When B3 MgS is calculated with r2SCAN, averaged at 300 K, over all directions, the direction-averaged hole mass is 1.58 m₀.

We ran r2SCAN+rVV10, averaged at 300 K on Li₂SnF₆ (P-31m) and found that its direction-averaged hole mass is 8.40 m₀.